Compound & Symmetry & Case & Theory & Adsorption energy of S by HSE06+D4 [eV] \\
\hline
TbIrGa3 & Pm-3m & (110) surface & the study of adsorption in HSE06+D4 (starting from r²SCAN's structures) & -2.49 \\